| Formula | Space group | Theory | Result |
|---|---|---|---|
| AlCuPt | P-3m1, No. 164 | MACE-MPA-0 (machine-learned potential) | unit cell volume 83.68 Å³; number of formula units Z 2; volume per atom 13.95 Å³ |
| zircon-type scandium orthoarsenate | - | r2SCAN+rVV10 | unit cell volume 274.6 Å³; number of atoms in the cell 24 |
| Ga₄Sb₂O₉ | P-3c1, No. 165 | r2SCAN meta-GGA | unit cell volume (Z = 2) 409.8 Å³ |
| orthorhombic calcium ferrate(IV) | - | r2SCAN meta-GGA | unit cell volume (20 atoms) 210.6 Å³; volume per atom 10.53 Å³ |
| ZnMgO₂ | P-6m2, No. 187 | PET-OMat-S (machine-learned potential) | unit cell volume 46.44 Å³; number of formula units Z 1 |
| tolbachite (copper dichloride) | C2/m, No. 12 | r2SCAN+rVV10 | unit cell volume (Z = 2) 127.2 Å³; volume per atom 21.20 Å³ |
| Mg3Zn2O5 | Immm | rigid-ion Morse (force field) | unit cell volume (20 atoms) 186.7 Å³ |
| CuNi₆Ir | Fmmm, No. 69 | r2SCAN meta-GGA | unit cell volume (Z = 4) 359.4 Å³; volume per atom 11.23 Å³ |
| PbSnIn₂Pt₄Ba₄Ge₈ | I4mm, No. 107 | HSE06 hybrid DFT | unit cell volume 942.7 Å³; number of atoms in the cell 40 |
| Zr₃NbC₂Ge₂ | Cmm2, No. 35 | DFT (PBE) | unit cell volume 325.9 Å³; number of atoms in the cell 16 |
| Ga₂InAs₃ | Imm2, No. 44 | DFT (PBE) | unit cell volume 306.6 Å³; number of atoms in the cell 12 |
| (C₃H₃N₃)₂(I₂) | C2/m, No. 12 | r2SCAN+D4 | unit cell volume (Z = 2) 598.0 Å³ |
| Zn₂As₂O₇ (zinc pyroarsenate) | C2/c, No. 15 | r2SCAN meta-GGA | unit cell volume 543.8 Å³; number of formula units Z 4; volume per atom 12.36 Å³ |
| In6PN5 | P31m | r2SCAN meta-GGA | unit cell volume (Z = 1) 203.6 Å³; volume per atom 16.97 Å³ |
| Cr₅V | Cmmm, No. 65 | r2SCAN meta-GGA | unit cell volume (Z = 2) 139.0 Å³; volume per atom 11.58 Å³ |
| Co₃Li₅O₈ | C2/m, No. 12 | r2SCAN+U | unit cell volume (Z = 2) 252.5 Å³; volume per atom 7.890 Å³ |
| NaLiTaNbO6 | R3 | DFT-LDA | unit cell volume (hexagonal axes, 30 atoms) 327.5 Å³; volume per atom 10.92 Å³ |
| MgTe | F-43m | DFT-LDA | unit cell volume 264.2 Å³; number of formula units Z 4 |
| Nb₂YLaO₈ | I-4, No. 82 | DFT (PBEsol) | unit cell volume 311.1 Å³; number of formula units Z 2 |
| RhY₂ | I4/mcm, No. 140 | DFT (PBE) | unit cell volume (12 atoms) 297.1 Å³ |
| CuAg₂Co₉ | Pm, No. 6 | EAM (force field) | unit cell volume (Z = 1) 147.6 Å³; volume per atom 12.30 Å³ |
| Cd₂Hg₂SnS₅ | Imm2, No. 44 | rev-vdW-DF2 | unit cell volume 556.9 Å³; number of atoms in the cell 20 |
| Hg6SSe5 | P3m1 | DFT (PBE) | unit cell volume (Z = 1) 362.5 Å³ |
| CaInBr3 | R3m | DFT (PBEsol) | unit cell volume (hexagonal axes) 542.9 Å³; number of atoms in the cell 15 |